First-principles data

Crystal & Symmetry & Functional & Remark & Result \\
\hline
rock-salt lanthanum monoarsenide & - & DFT (PBE) & - & unit-cell volume 237.8 Å³; number of formula units Z 4; volume per atom 29.72 Å³ \\
Ga$_5$P$_4$Sb & Cm & MACE-MPA-0 (machine-learned potential) & - & volume of the conventional unit cell 448.2 Å³; number of formula units Z 2 \\
RhB & P-6m2 & r²SCAN+rVV10 & - & volume of the unit cell 20.62 Å³; number of atoms in the cell 2; volume per atom 10.31 Å³ \\
YAgS$_2$ & P2/m & rMS-RPBEl & - & unit-cell volume (8 atoms) 191.2 Å³; volume per atom 23.90 Å³ \\
L-antimony(III) oxide fluoride & - & optB86b-vdW & - & unit-cell volume 205.6 Å³; number of atoms in the cell 12; volume per atom 17.13 Å³ \\
SrAu$_5$ & P6/mmm & DFT (LDA) & - & unit cell volume (6 atoms) 122.9 Å³ \\
Pd4VSi & Pmmn & MACE-MPA-0 (machine-learned potential) & not the ground state & unit cell volume (12 atoms) 175.6 Å³ \\
bismuth monosulfide & P$\bar{3}$m1 & r²SCAN+D3(BJ) & - & cell volume (Z = 6) 330.7 Å³ \\
TcNiSi$_2$ & P4/mmm & DFT (r2SCAN) & - & volume of the unit cell (16 atoms) 192.6 Å³ \\
Mn$_3$SeS$_2$ & Cmcm & hybrid DFT (HSE06) & - & unit-cell volume (Z = 4) 442.3 Å³ \\
Na$_2$CaAs & P4/nmm & r²SCAN+rVV10 & - & cell volume 214.6 Å³; number of formula units Z 2 \\
Zr3NiRhPtAl3 & P-6 & DFT (r2SCAN) & - & volume of the unit cell (9 atoms) 152.2 Å³ \\
Na$_2$CuCaYS$_4$ & P$\bar{4}$2m & PET-OMAD-S (machine-learned potential) & - & unit cell volume 221.4 Å³; number of formula units Z 1 \\
κ-Fe$_3$AlC & Pm$\bar{3}$m & DFT (LDA) & doubtful & unit cell volume 49.02 Å³; number of atoms in the cell 5 \\
NiTa$_2$F$_{12}$ & P$\bar{1}$ & rVV10 & - & cell volume (15 atoms) 203.3 Å³ \\
Ag2S & P212121 & DFT (r2SCAN) & - & unit cell volume 477.8 Å³; number of formula units Z 8 \\
KAgC$_2$ & P4/mmm & DFT (r2SCAN) & - & volume of the conventional unit cell 95.77 Å³; number of formula units Z 1; volume per atom 23.94 Å³ \\
Sc$_3$GaO$_6$ & R3 & DFT (r2SCAN) & - & volume of the conventional unit cell (hexagonal axes) 337.3 Å³; number of formula units Z 3 \\
Mg$_2$Si$_3$ & Pnnm & DFT (r2SCAN) & - & conventional cell volume (Z = 2) 192.5 Å³ \\
monoclinic potassium yttrium double tungstate & - & DFT (r2SCAN) & - & cell volume V (48 atoms) 631.7 Å³ \\
NiRu$_2$B$_2$ & P4/mbm & DFT (r2SCAN) & - & unit-cell volume (Z = 2) 96.30 Å³ \\
PdSiP & C2/m & DFT (r2SCAN) & - & unit cell volume 210.8 Å³; number of atoms in the cell 12 \\
LiFeF$_6$ & R$\bar{3}$ & DFT (r2SCAN) & - & volume of the conventional unit cell (hexagonal axes, Z = 3) 269.9 Å³ \\
cubic SbNa$_3$ & Fm$\bar{3}$m & PET-OMAD-S (machine-learned potential) & - & cell volume V 413.7 Å³; number of formula units Z 4 \\